At the r²SCAN+rVV10 level, In₀.₇₄Mg₀.₂₆O₁.₃₇ glass (remark: a learned potential made the glass) shows an isochoric specific heat capacity from harmonic phonons at 500 K of 0.475 J/(g K) and an isochoric specific heat capacity from harmonic phonons at 600 K of 0.489 J/(g K).

At the SOGGA level, a zinc dopant on a gallium site in GaIn₂N₃ in Cc (site fraction 1/6) shows a theoretical E_LUMO − E_HOMO of 0.000 eV.

According to r²SCAN, Ga₃OsTb in Pm-3m has an interband imaginary permittivity ε″ at 3 eV of 16 and an interband imaginary permittivity ε″ at 5 eV of 11.

At the r²SCAN level, In₄Mg₃Sr₂ in Cmce shows a mean net atomic charge of Sr from Bader analysis of 1.30 e, a mean net atomic charge of Mg from Bader analysis of 1.27 e and a mean net atomic charge of In from Bader analysis of -1.61 e.

According to r²SCAN, a (011)-oriented Sr₂P₂Se₆ surface in P2₁/c has a γ_surf of 0.25 J/m2.

According to HSE06 + SOC, n-type carriers in ilmenite BiNaO₃ in R-3 has a thermopower S with 1e+18 carriers/cm³ at 600 K of -466 μV/K, a thermopower S with 1e+19 carriers/cm³ at 600 K of -272 μV/K and a thermopower S with 1e+20 carriers/cm³ at 600 K of -107 μV/K.

At the r²SCAN+rVV10 level, Ga₄CdAs₄Se in R3m shows a κL along the highest-κ direction at room temperature (r2SCAN, BTE) of 13.97 W/(m K).

At the r²SCAN+rVV10, against HSE06's band edges level, a phosphorus dopant on a tellurium site in ordered Mg₀.₂Zn₀.₈Te in P3m1 shows an acceptor charge transition level referenced to the VBM of 0.41 eV and a deepest defect energy level (above the VBM or below the CBM, whichever is closer) of 0.41 eV.

According to r²SCAN, MgPdInSn in P3m1 has a density of states at the Fermi energy including spin-orbit interaction of 0.33 per eV per atom.

According to r²SCAN, CrMg₃N₄ in Pmn2₁ (at a temperature of 600 K) has a cubic anharmonicity of the forces at classical thermal amplitudes as a percentage of the harmonic term of 20, a Γ_4ph as a percentage of Γ_total for heat-carrying phonons of 7 and a coherence contribution to lattice thermal conductivity in percent of 5.

According to r²SCAN, SnGa₄Zn in C2/m has an E_form of 0.15 eV/atom.

At the r²SCAN+rVV10 level, NaB3H8 in Pmmn shows a Vzz at the Na nucleus of 0.133 ×10²¹ V/m², a Na quadrupolar asymmetry parameter ηQ of 0.76, an absolute value of the nuclear quadrupole coupling constant of sodium of 0.335 MHz and a maximum sodium nuclear quadrupole resonance (NQR) frequency of 0.183 MHz.